Calculated properties

1. ZrAlB4 (Pmma), 2 + 2 superlattice: r²SCAN average distance d<sub>avg</sub> from Al to the 12 nearest atoms 2.456 Å